trigonal Au3CsSe2 (space group P-3m1, #164)
functional: HSE06
theoretical smallest direct band-gap energy Eg,dir: 2.65 eV
theoretical band gap in the presence of spin-orbit coupling: 2.28 eV
theoretical direct band gap with SOC: 2.33 eV

Si (space group C2/m)
functional: HSE06
theoretical smallest direct band-gap energy Eg,dir: 1.20 eV
theoretical band gap in the presence of spin-orbit coupling: 1.16 eV
measured: Si (phase not stated): smallest direct gap 3.4 eV (4.2 K, at Γ point); Si (α): band gap 1.1 eV

trigonal MoNaO8S2 (space group P-3, #147)
functional: HSE06
theoretical smallest direct band-gap energy Eg,dir: 4.78 eV

cubic AlGa3Sb4 (space group P-43m, #215)
functional: HSE06
theoretical smallest direct band-gap energy Eg,dir: 1.09 eV
theoretical band gap in the presence of spin-orbit coupling: 0.82 eV